Ba6Te3SeS2 (C2/m), Te vacancy, site 2a at 0 0 0
functional: r²SCAN+rVV10 with HSE06 band edges
remark: further charges may be stable
full width at half maximum of the emission band at room temperature for hole capture at charge +1: 0.41 eV

trigonal MgGeTeO6 (No. 163), Sb_Te defect
functional: r²SCAN with HSE06 band edges
remark: further charges may be stable
free-to-bound emission linewidth at room temperature (electron capture in charge state 0): 0.71 eV

monoclinic SrP2 (No. 14), N_P defect, Wyckoff 4e, x = 0.29, y = 0.63, z = 0.93
functional: r²SCAN with HSE06 band edges
full width at half maximum of the emission band at room temperature for hole capture at charge -2: 0.38 eV

h-YInO3, Mn_In defect
functional: HSE06
remark: further charges may be stable
free-to-bound emission linewidth at room temperature (electron capture in charge state +1): 0.74 eV

KH (Fm-3m), Nd on K's site
functional: r²SCAN with HSE06 band edges
full width at half maximum of the emission band at room temperature for hole capture at charge +1: 0.63 eV

CuTiPSe5 (P-1), Mg on Cu's site, site 2i at 0.04 0.35 0.37
functional: r²SCAN+rVV10 with HSE06 band edges
free-to-bound emission linewidth at room temperature (electron capture in charge state +1): 0.22 eV

Ca5(BO3)3F (Cm), Be on B's site, site 4b at 0.42 0.3 0.05
functional: r²SCAN with HSE06 band edges
free-to-bound emission linewidth at room temperature (electron capture in charge state 0): 0.89 eV

cubic ZnTe (No. 216), V_Te defect
functional: r²SCAN+rVV10 with HSE06 band edges
full width at half maximum of the emission band at room temperature for hole capture at charge +1: 0.48 eV

monoclinic Cu2SiS3 (No. 9), V_S defect, Wyckoff site 4a, x = 0.37, y = 0.42, z = 0.12
functional: r²SCAN with HSE06 band edges
remark: further charges may be stable
full width at half maximum of the emission band at room temperature for hole capture at charge -1: 0.29 eV

HfZrO4 (No. 65), Fe_Hf defect
functional: HSE06
remark: further charges may be stable
full width at half maximum of the emission band at room temperature for hole capture at charge -2: 0.70 eV

monoclinic RuPSe (No. 14), Cl_Se defect
functional: r²SCAN with HSE06 band edges
full width at half maximum of the emission band at room temperature for hole capture at charge 0: 0.23 eV

rhombohedral Ba3(AsO4)2 (No. 166), Cl_O defect, 6c site (0, 0, 0.33)
functional: r²SCAN with HSE06 band edges
remark: further charges may be stable
full width at half maximum of the emission band at room temperature for hole capture at charge -1: 0.69 eV

orthorhombic Si2(CN2)N2 (No. 41), In_C defect
functional: DD-RSH-CAM
remark: further charges may be stable
free-to-bound emission linewidth at room temperature (electron capture in charge state 0): 0.70 eV

tetragonal BeAl2SiN4 (No. 121), Mn_Al defect
functional: r²SCAN with HSE06 band edges
free-to-bound emission linewidth at room temperature (electron capture in charge state +1): 0.64 eV

triclinic Ag3Cu3P2S8 (No. 1), As_S defect, Wyckoff site 1a, x = 0.86, y = 0.82, z = 0.28
functional: r²SCAN with HSE06 band edges
remark: further charges may be stable
free-to-bound emission linewidth at room temperature (electron capture in charge state 0): 0.21 eV

wurtzite ZnO (No. 186), O_i defect
functional: r²SCAN with HSE06 band edges
remark: further charges may be stable
full width at half maximum of the emission band at room temperature for hole capture at charge -2: 0.47 eV

tetragonal SnF4 (No. 139), V_F defect, Wyckoff 4e, x = 0, y = 0, z = 0.25
functional: r²SCAN+rVV10 with HSE06 band edges
full width at half maximum of the emission band at room temperature for hole capture at charge 0: 0.78 eV

trigonal BiI3 (No. 162), I_i defect
functional: r²SCAN+rVV10 with HSE06 band edges
full width at half maximum of the emission band at room temperature for hole capture at charge -1: 0.41 eV

Cs3Tb2DyS6 (C2/m), Mg on Dy's site
functional: r²SCAN+rVV10 with HSE06 band edges
remark: further charges may be stable
free-to-bound emission linewidth at room temperature (electron capture in charge state 0): 0.50 eV

rhombohedral In6TeO12 (No. 148), Gd_In defect
functional: r²SCAN with HSE06 band edges
free-to-bound emission linewidth at room temperature (electron capture in charge state +1): 0.58 eV

SrMg2Bi2 (P-3m1), Bi vacancy
functional: r²SCAN+rVV10 with HSE06 band edges
full width at half maximum of the emission band at room temperature for hole capture at charge 0: 0.26 eV

trigonal TmAcWO6 (No. 149), V_O defect
functional: r²SCAN with HSE06 band edges
remark: further charges may be stable
full width at half maximum of the emission band at room temperature for hole capture at charge +1: 0.72 eV

orthorhombic La3GaO6 (No. 36), La_Ga defect
functional: r²SCAN with HSE06 band edges
full width at half maximum of the emission band at room temperature for hole capture at charge -2: 0.66 eV

trigonal Ba2CaTe3 (No. 164), Li_Ca defect
functional: r²SCAN+rVV10 with HSE06 band edges
remark: further charges may be stable
free-to-bound emission linewidth at room temperature (electron capture in charge state 0): 0.37 eV